Calculated properties

tetragonal K4HfS4 [P-421c, tetragonal] was studied in r2SCAN+rVV10, where its unit-cell volume (18 atoms) equals 543.2 Å³.

Within PW91, hexagonal ZrTaC2 [P-6m2, hexagonal] is found to have a unit-cell volume (4 atoms) of 48.13 Å³ and a volume per atom of 12.03 Å³.

trigonal BaScCu2Si2 [P-3m1, trigonal] was studied in PBEsol, where its unit-cell volume (6 atoms) equals 116.7 Å³ and its volume per atom equals 19.45 Å³.

trigonal Ga3N2As [P3m1, trigonal] was studied in MACE-MPA-0 (machine-learned potential), where its unit-cell volume equals 179.9 Å³ and its number of atoms in the cell equals 12.